1. Ti4SiN3 (space group P6_3/mmc), element: Si: r²SCAN, harmonic ratio of the lowest phonon gap's upper edge to its lower (1 if there is no gap) by r2SCAN 1.07, zero-point energy by r2SCAN 68.2 meV per atom, vibrational entropy at 298 K by r2SCAN 134.4 J/(mol K), mean frequency of Si's vibrations by r2SCAN 239 cm⁻¹, mean force constant of Si by r2SCAN 114 N/m, root-mean-square displacement of Si along one axis at 0 K by r2SCAN 0.0559 Å
2. amorphous 50.4Ta2O5-49.6SiO2 (mol%): r²SCAN+rVV10 (remark: a learned potential made the glass) vibrational entropy at 300 K 2.21 k_B per atom, zero-point energy 81.8 meV/atom
3. SrN (space group C2/m): r²SCAN isochoric heat capacity (50 K) 11.0 J/(mol K), isochoric heat capacity (100 K) 25.8 J/(mol K), isochoric heat capacity (200 K) 39.0 J/(mol K), isochoric heat capacity (298 K) 43.4 J/(mol K), isochoric heat capacity (600 K) 47.4 J/(mol K), isochoric heat capacity (1000 K) 48.8 J/(mol K)
4. ScTi2N3 (space group P-3m1): a learned potential, harmonic, at constant volume, without any electrons' part, on a structure that the potential relaxed and DFT didn't harmonic heat capacity at 298 K by a learned potential 106.8 J/(mol K)
5. GdAu2Si2 (space group I4/mmm): r²SCAN energy above hull 0.0 meV/atom, cohesive energy 4.64 eV/atom, states at Fermi level 0.23 per eV per atom, unenhanced Sommerfeld coefficient 2.75 mJ/(mol K²), density 10.88 g/cm³, formation energy with spin-orbit coupling -0.619 eV/atom
6. BaAg2S2 (space group P-3m1): r²SCAN isochoric heat capacity (50 K) 60.0 J/(mol K), isochoric heat capacity (100 K) 93.5 J/(mol K), isochoric heat capacity (200 K) 114.5 J/(mol K), isochoric heat capacity (298 K) 120.0 J/(mol K), isochoric heat capacity (600 K) 123.5 J/(mol K), isochoric heat capacity (1000 K) 124.5 J/(mol K)
7. Fe2IrPt6 (space group Fmmm): r²SCAN energy above hull 40 meV/atom, cohesive energy 5.84 eV/atom, states at Fermi level 0.67 per eV per atom, unenhanced Sommerfeld coefficient 14.13 mJ/(mol K²), density 18.61 g/cm³, formation energy with spin-orbit coupling -0.210 eV/atom
8. IrSbTe (space group P2_13): r²SCAN vibrational entropy (50 K) 8.7 J/(mol K), vibrational entropy (100 K) 33.6 J/(mol K), vibrational entropy (200 K) 75.3 J/(mol K), vibrational entropy (298 K) 103.2 J/(mol K), vibrational entropy (600 K) 153.9 J/(mol K), vibrational entropy (1000 K) 192.0 J/(mol K)
9. CrMnRh6 (space group P4/mmm): r²SCAN energy above hull 7 meV/atom, cohesive energy 5.10 eV/atom, states at Fermi level 1.07 per eV per atom, unenhanced Sommerfeld coefficient 20.16 mJ/(mol K²), density 11.02 g/cm³
10. AuAlBi (space group P4/nmm): r²SCAN energy above hull 126 meV/atom, cohesive energy 3.25 eV/atom, states at Fermi level 0.35 per eV per atom, unenhanced Sommerfeld coefficient 2.43 mJ/(mol K²), density 10.9 g/cm³, formation energy with spin-orbit coupling -0.150 eV/atom
11. NbAu2 (space group P6/mmm): PBEsol+DMFT electronic heat capacity coefficient γ 2.547 mJ/(mol K²)
12. PdAuSn6 (space group C2/m): r²SCAN energy above hull 82 meV/atom, cohesive energy 3.47 eV/atom, states at Fermi level 0.51 per eV per atom, unenhanced Sommerfeld coefficient 9.60 mJ/(mol K²), density 7.78 g/cm³, formation energy with spin-orbit coupling -0.091 eV/atom
13. NiCo2Pd (space group P4mm): PBEsol+DMFT electronic heat capacity coefficient γ 84.72 mJ/(mol K²)
14. Y3InO6 (space group R-3): first-order quasi-harmonic phonons in HSE06 (with r²SCAN's k-mesh correction) Reuss bulk modulus at 300 K by HSE06 148.2 GPa, mean linear thermal expansion from 300 to 1000 K by HSE06 7.7 10⁻⁶/K, mean linear thermal expansion at 300 K by HSE06 6.5 10⁻⁶/K, mean Grüneisen parameter at 300 K by HSE06 1.26, heat capacity at constant pressure at 300 K by HSE06 204 J/(mol K), thermal pressure coefficient at 300 K by HSE06 2.91 MPa/K
15. Na3MnSc2Se6 (space group C2/m): r²SCAN energy above hull 23 meV/atom, cohesive energy 4.01 eV/atom, states at Fermi level 0.19 per eV per atom, unenhanced Sommerfeld coefficient 5.4 mJ/(mol K²), density 4.23 g/cm³
16. Ni2BiAs (space group Pbcm): r²SCAN energy above hull 68 meV/atom, cohesive energy 3.73 eV/atom, states at Fermi level 0.58 per eV per atom, unenhanced Sommerfeld coefficient 5.44 mJ/(mol K²), density 10 g/cm³, formation energy with spin-orbit coupling -0.088 eV/atom
17. Nb2CSe (space group P6_3/mmc): r²SCAN energy above hull 62 meV/atom, cohesive energy 6.53 eV/atom, states at Fermi level 0.44 per eV per atom, unenhanced Sommerfeld coefficient 4.16 mJ/(mol K²), density 7.69 g/cm³
18. Mg4In2Ga (space group Cmcm): r²SCAN energy above hull 86 meV/atom, cohesive energy 2.13 eV/atom, states at Fermi level 0.38 per eV per atom, unenhanced Sommerfeld coefficient 6.30 mJ/(mol K²), density 4.17 g/cm³
19. CoCuSb (space group F-43m): PBEsol+DMFT electronic heat capacity coefficient γ 12.153 mJ/(mol K²)
20. KTiTe2 (space group R3m), on the lattice of KZrTe2: PBEsol+DMFT electronic heat capacity coefficient γ 27.460 mJ/(mol K²)
21. RuPt (space group P-6m2): PBEsol+DMFT electronic heat capacity coefficient γ 7.962 mJ/(mol K²)
22. NiRhCuAl (space group F-43m): r²SCAN energy above hull 97 meV/atom, cohesive energy 4.88 eV/atom, states at Fermi level 0.34 per eV per atom, unenhanced Sommerfeld coefficient 3.16 mJ/(mol K²), density 8.60 g/cm³
23. Ti3O4 (space group Pnma): r²SCAN+U, harmonic, at constant volume harmonic heat capacity at 298 K by r2SCAN+U 128.8 J/(mol K)
24. anatase titanium(IV) oxide (TiO2): GGA-PBEsol lowest optical phonon at the zone centre (negative if imaginary) 139.6 cm⁻¹, mean linear thermal expansion coefficient at 300 K 5.021 10⁻⁶/K, mean Grüneisen parameter at 300 K 0.997, heat capacity at constant pressure at 300 K 56.22 J/(mol K), entropy at 298.15 K 51.93 J/(mol K) [measured: linear thermal expansion coefficient 10.2 10⁻⁶/K (anatase, polycrystal), heat capacity 55.183 J/(mol K) (anatase, 298 K), standard entropy 49.92 J/(mol K) (anatase, 298 K); TiO2 (rutile, P42/mnm): Grüneisen parameter 1.721 (298 K, thermal, from Hill average bulk modulus, ultrasonic pulse)]